First-principles data

* Be2SnGeP4 (space group I-4), Sm on Sn's site, in the growth that favours it most: r²SCAN with HSE06 band edges energy of formation for net charge +3 with the electron chemical potential at the VBM 3.68 eV, energy of formation for net charge +2 with the electron chemical potential at the VBM 3.69 eV, energy of formation for net charge +1 with the electron chemical potential at the VBM 2.95 eV, energy of formation for net charge 0 with the electron chemical potential at the VBM 3.13 eV, energy of formation for net charge -1 with the electron chemical potential at the VBM 3.45 eV